## monoclinic Bi2Ge2O7 in C2/m, conduction electrons
HSE06 with spin–orbit coupling results
300 K Seebeck coefficient when doped to 1e+18 carriers per cubic centimeter: -423 μV K⁻¹
300 K Seebeck coefficient when doped to 1e+19 carriers per cubic centimeter: -231 μV K⁻¹
300 K Seebeck coefficient when doped to 1e+20 carriers per cubic centimeter: -79 μV K⁻¹

## BaIr2B2 in I4/mmm, holes
HSE06 with spin–orbit coupling results
300 K Seebeck coefficient when doped to 1e+18 carriers per cubic centimeter: 3 μV K⁻¹
300 K Seebeck coefficient when doped to 1e+19 carriers per cubic centimeter: 3 μV K⁻¹
300 K Seebeck coefficient when doped to 1e+20 carriers per cubic centimeter: 3 μV K⁻¹
300 K Seebeck coefficient when doped to 1e+21 carriers per cubic centimeter: 1 μV K⁻¹